Computed values

Crystal & Space group & Method & Result \\
\hline
hexagonal LaAlSi & #187 & r2SCAN & volume of the conventional unit cell (Z = 1) 69.38 Å³ \\
tetragonal BaPbTi2O6 & #99 & SevenNet-0+D3(BJ) (machine-learned potential) & unit-cell volume (10 atoms) 127.4 Å³ \\
BeCN2 & P21/c & r2SCAN & volume of the conventional unit cell (16 atoms) 120.5 Å³ \\
cubic LiIrIn2 & #225 & PET-OMAD-S (machine-learned potential) & unit-cell volume 267.9 Å³; number of formula units Z 4; volume per atom 16.74 Å³ \\
SnGeInSb3Te8 & Pm & PBEsol & unit cell volume (Z = 1) 413.5 Å³; volume per atom 29.53 Å³ \\
monoclinic NiAg3Al3 & #8 & PBEsol & cell volume V 208.2 Å³; number of atoms in the cell 14; volume per atom 14.87 Å³ \\
Zr4In2BN & P-3m1 & r2SCAN & volume of the conventional unit cell (8 atoms) 149.1 Å³ \\
rhombohedral Nb6Pt7 & #166 & HISS & cell volume (hexagonal axes, Z = 3) 636.6 Å³ \\
tetragonal Cr3MnGaIn & #99 & PBE & cell volume (6 atoms) 80.80 Å³ \\
trigonal Sr2Bi2Te5 & #164 & r2SCAN+rVV10 & volume of the conventional unit cell 324.6 Å³; number of formula units Z 1 \\
monoclinic Co2PdSe4 & #12 & r2SCAN & conventional cell volume (14 atoms) 248.1 Å³ \\
orthorhombic Sm2SnS5 & #55 & PBE & unit-cell volume 349.9 Å³; number of formula units Z 2 \\